Calculated properties

Crystal & Space group & Theory & Result \\
\hline
InWOF$_{2}$ & P4/mmm, no. 123 & r2SCAN+U & electron DOS effective mass 0.42 m_e; 300 K effective density of conduction-band states N$_{C}$ 6.8e+18 cm⁻³; ΔE to next CB (same spin) 2.60 eV; hole effective mass 2.0 m_e; density of states effective mass of holes 5.6 m_e; effective density of states in the valence band at room temperature 3.3e+20 cm⁻³ \\
Cu$_{2}$CdCl$_{4}$ & P-42m, no. 111 & DFT-r2SCAN & electron DOS effective mass 0.36 m_e; 300 K effective density of conduction-band states N$_{C}$ 5.5e+18 cm⁻³; CB1–CB2 separation 2.81 eV; hole effective mass 3.8 m_e; density of states effective mass of holes 6.4 m_e; effective density of states in the valence band at room temperature 4.1e+20 cm⁻³ \\
C8H10N4O5 & P-1 & r2SCAN+rVV10 & electron DOS effective mass 7.3 m_e; 300 K effective density of conduction-band states N$_{C}$ 5e+20 cm⁻³; CB1–CB2 separation 0.00 eV; hole effective mass 22 m_e; density of states effective mass of holes 9.4 m_e; effective density of states in the valence band at room temperature 7.2e+20 cm⁻³ \\
Tl2GdP2S7 & C2/m & r2SCAN+rVV10 & electron DOS effective mass 1.4 m_e; 300 K effective density of conduction-band states N$_{C}$ 4.1e+19 cm⁻³; ΔE to next CB (same spin) 0.10 eV; absolute energy difference between the majority- and minority-spin conduction band edges 0.04 eV; hole effective mass 1.3 m_e; density of states effective mass of holes 1.8 m_e \\